{"compound": "Ni₇Pd₂As₂", "space_group": "P1̄, #2", "method": "r²SCAN", "volume of the unit cell (Z = 1) [Å³]": 134.2}
{"compound": "WSiC₂", "space_group": "P6₃mc, #186", "method": "PET-MAD-S 1.6 (machine-learned potential)", "volume of the unit cell (Z = 2) [Å³]": 91.38}
{"compound": "ordered Cd₀.₅Zn₀.₅GeAs₂", "space_group": "I4̄2m, #121", "method": "r2SCAN+rVV10", "volume of the unit cell [Å³]": 377.9, "number of atoms in the cell": 16}
{"compound": "WHf₃S₄Te₄", "space_group": "P3m1, #156", "method": "rVV10", "volume of the unit cell (Z = 1) [Å³]": 300.3}
{"compound": "Tl₂SiP₂", "space_group": "Ibam, #72", "method": "r2SCAN+rVV10", "volume of the unit cell (Z = 4) [Å³]": 499.2}
{"compound": "Al₅As₃Sb₂", "space_group": "C2, #5", "method": "PET-OMAD-S+D3(BJ) (machine-learned potential)", "volume of the unit cell [Å³]": 488.7, "number of formula units Z": 2}
{"compound": "NaEuSnBi", "space_group": "Amm2, #38", "method": "r²SCAN", "volume of the unit cell (8 atoms) [Å³]": 258.6}
{"compound": "GaAl₂BP₄", "space_group": "P3m1, #156", "method": "optPBE-vdW", "volume of the unit cell [Å³]": 150.0, "number of formula units Z": 1}
{"compound": "monoclinic thallium gallium diselenide", "method": "revTPSS", "volume of the unit cell (64 atoms) [Å³]": 1811}
{"compound": "MgIn2Po4", "space_group": "Imma", "method": "r2SCAN+rVV10", "volume of the unit cell [Å³]": 992.6, "number of atoms in the cell": 28}
{"compound": "CsCl-type lanthanum phosphide", "method": "HSE", "volume of the unit cell (Z = 1) [Å³]": 48.00}
{"compound": "CsWAsO₆", "space_group": "Ima2, #46", "method": "r²SCAN", "volume of the unit cell [Å³]": 491.4, "number of formula units Z": 4}
{"compound": "AgCu", "space_group": "P4/mmm, #123", "method": "EAM (force field)", "volume of the unit cell [Å³]": 148.3, "number of atoms in the cell": 10}
{"compound": "HfZr₂Se₆", "space_group": "P3̄m1, #164", "method": "r2SCAN+D4", "volume of the unit cell (9 atoms) [Å³]": 233.5, "volume per atom [Å³]": 25.94}
{"compound": "Co₄NiAg₃", "space_group": "Cmmm, #65", "method": "GGA-PBEsol", "volume of the unit cell (Z = 2) [Å³]": 204.8}
{"compound": "W₄As", "space_group": "P4/nmm, #129", "method": "r²SCAN", "volume of the unit cell (10 atoms) [Å³]": 169.2}